First-principles data

PET-OMat-S (machine-learned potential) predicts that ordered ScAs$_{0.5}$Sb$_{0.5}$ in R$\bar{3}$m, no. 166 has an E$_{form}$ of -1.1 eV/atom.
DD-RSH-CAM predicts that $\mathrm{Ba_{Mg}}$ in BaMgO$_2$ in Cmcm, no. 63 has a donor level (0/+) above E$_v$ of 1.85 eV and a donor level (0/+) below E$_c$ of 4.38 eV.
PET-MAD-S 1.6 (machine-learned potential) predicts that TaMoPt$_4$ in Pmmm, no. 47 has a G$_H$ of 118.9 GPa, an E$_{VRH}$ of 304.7 GPa, a ν$_H$ of 0.281, an isotropic aggregate V$_P$ of 4.547 km/s, an aggregate shear-wave velocity V$_S$ of 2.509 km/s and a θ$_D$^el of 333.9 K.
DD-RSH-CAM predicts that $\mathrm{V_{O}}$ in TiGeO$_4$ in Cmmm, no. 65 (site 4h at 0.2 0 0.5) (remark: further charges may be stable) has a double donor level (+/2+) above E$_v$ of 3.50 eV and a donor level (0/+) above E$_v$ of 3.69 eV.
r²SCAN+U gives Mg3CoO4 in Cmmm an average on-site force constant of Mg of 184 N/m, an average on-site force constant of Co of 191 N/m and an average on-site force constant of O of 189 N/m.
PET-MAD-S 1.6+D3(BJ) (machine-learned potential) gives a nanosheet of BSe in P$\bar{3}$m1, no. 164 (1 layer) a cleaving energy of 0.4 J/m^2.
HSE06 hybrid DFT gives C$_9$H$_7$Br$_2$NO$_2$ in Cc, no. 9 a theoretical minimum direct energy gap of 4.39 eV and a theoretical E$_{gap}$ with SO coupling of 4.38 eV.
r2SCAN meta-GGA predicts that YHf in P-6m2 has an Im ε$_{inter}$ at ħω = 3 eV of 13 and an Im ε$_{inter}$ at ħω = 5 eV of 5.1.
r2SCAN meta-GGA predicts that AlAsO$_4$ in I$\bar{4}$, no. 82 has a C16 of -0.6 GPa.
r2SCAN meta-GGA gives La6Ir2PtAu3 in C2/m a DOS at E$_F$ with SOC of 0.58 per eV per atom.
B1WC predicts that C$_{10}$H$_{14}$FeN$_4$O$_{12}$ in P$\bar{1}$, no. 2 (at 4 GPa) has a net spin moment of 0.1 μB per atom.
HSE06 hybrid DFT gives Sr2PtRuO6 in C2/m a theoretical band-gap energy of 1.1 eV.
r2SCAN meta-GGA gives NiPt in Pmmm, no. 47 a plasma energy of 5.20 eV, an rms electron group velocity at E$_F$ of 3.50 ×10⁵ m/s, a ρ·λ of 8.06 ×10⁻¹⁶ Ω m², a lowest Drude plasma frequency of 4.81 eV, a maximum plasma frequency of 5.59 eV and a resistivity scaling figure of merit ρλ for the best axis of 7.23 ×10⁻¹⁶ Ω m².
r²SCAN+U gives CoPtF$_6$ in P$\bar{3}$1c, no. 163 (at 600 K) a lattice thermal conductivity κ$_L$ of an individual 100 nm crystallite along the a axis of 2.3 W m⁻¹ K⁻¹, a phonon thermal conductivity in the b direction inside one 100 nm grain of 2.3 W m⁻¹ K⁻¹ and a lattice contribution to the thermal conductivity along c within one grain of size 100 nm of 3.3 W m⁻¹ K⁻¹.
r2SCAN meta-GGA gives AgReO$_4$ in Pmn2$_1$, no. 31 a theoretical minimum direct energy gap of 2.97 eV and a theoretical E$_{gap}$ with SO coupling of 2.61 eV.
r2SCAN meta-GGA gives TiTaB4 in P6/mmm a shear modulus of elasticity of 252 GPa, a Young's modulus of 584 GPa, a Poisson ratio of 0.16, a volumetric mass density of 8.56 g/cm³, a bulk modulus −V(∂P/∂V) of 285 GPa and an elastic anisotropy (universal index) of 0.16.
r2SCAN meta-GGA gives N-wollastonite (YSiO$_2$N) in C2/c, no. 15 a bulk elastic modulus of 126 GPa.
HSE06+SOC predicts that ordered GaSb$_{0.5}$P$_{0.5}$ in I$\bar{4}$2d, no. 122 has an intrinsic Seebeck coefficient at 900 K of -368 μV/K.
r²SCAN+rVV10 shifted to the HSE06 gap gives Fr$_2$AuCl$_5$ in I4mm, no. 107 a theoretical offset of the absorption onset above the band gap of 0.34 eV, a direct absorption edge (α = 10 μm⁻¹) of 2.08 eV, a linear absorption coefficient (direct transitions, 589 nm) of 27 per μm and an ideal PCE at 0.5 μm absorber thickness (direct transitions only) of 14.4 %.
r²SCAN+SOC gives holes in La2ZnO4 in C2/m a S at carrier concentration 1e+18 cm⁻³ and T = 300 K of 714 μV/K, a S at carrier concentration 1e+19 cm⁻³ and T = 300 K of 516 μV/K, a S at carrier concentration 1e+20 cm⁻³ and T = 300 K of 320 μV/K and a S at carrier concentration 1e+21 cm⁻³ and T = 300 K of 139 μV/K.
HSE06 hybrid DFT gives Rb$_2$CrF$_6$ in Fm$\bar{3}$m, no. 225 a theoretical band-gap energy of 3.4 eV.
r²SCAN+rVV10 gives Fr$_2$NaTbBr$_6$ in Fm$\bar{3}$m, no. 225 an E$_{form}$ of -2.1 eV/atom.
HSE06 hybrid DFT predicts that Ag5AuCu2 in I4/mmm has an electronic density of states near the Fermi level (within about 0.2 eV) of 0.235 states/eV per atom.
r2SCAN meta-GGA predicts that the (100) surface of HfTa3C4 in Pm-3m has a specific surface energy of 1.7 J/m^2.